| formula | symmetry | case | method | remark | result |
|---|---|---|---|---|---|
| lutetium chromite | Pnma | - | r2SCAN+U | - | convex hull distance ΔE_hull 0.0 meV/atom; volumetric mass density 8.58 g/cm³ |
| melt-quenched amorphous Te0.4Ge0.32Se0.28 | - | - | r2SCAN+rVV10 | a learned potential made the glass; this method failed its lab check; its conductivities tend to be low | Allen-Feldman thermal conductivity at 100 K 0.123 W/m-K; Allen-Feldman thermal conductivity at 150 K 0.128 W/m-K; Allen-Feldman thermal conductivity at 200 K 0.131 W/m-K; Allen-Feldman thermal conductivity at 250 K 0.132 W/m-K; Allen-Feldman thermal conductivity at 400 K 0.133 W/m-K; Allen-Feldman thermal conductivity at 500 K 0.133 W/m-K |
| niobium manganese silicide Nb2Mn4Si5 | Ibam | double counting: fixed, kelvin: 600 | PBEsol+DMFT at 600 K with a fixed double counting, paramagnetic | - | PM-state E_gap (DMFT) 0.0 eV; correlation-induced mass enhancement calculated with DMFT 2.30; coefficient of the T-linear electronic heat capacity per formula unit in DMFT 80.2 mJ/(mol K²); largest long-time local moment (z component, paramagnetic DMFT) 1.30 μ_B; largest instantaneous local magnetic moment along one axis from DMFT 2.31 μ_B |
| Sm3SbO3 | C2/m | (001) surface, 10.5 Å film | PBEsol | - | work function Φ 3.3 eV |
| SrCuPb | I41md | - | r2SCAN+SOC | - | density of states within about 0.2 eV of the Fermi energy 0.462 states/eV per atom |
| manganese vanadium oxide Mn2VO5 | C2/c | - | HSE06 | - | largest sphere-integrated Mn moment magnitude 4.14 μ_B |
| cesium tungsten chloride CsW3Cl9 | P-3 | at 600 K | r2SCAN+U+rVV10 | - | lattice thermal conductivity κL of an individual 100 nm crystallite along the a axis 0.32 W/m-K; κL ∥ b (within one 100 nm grain) 0.32 W/m-K; κL ∥ c (within one 100 nm grain) 0.30 W/m-K |
| tantalum niobium gold carbide TaNbAuC | R3m | - | r2SCAN | - | worst-axis ρ0λ 12.4 ×10⁻¹⁶ Ω m² |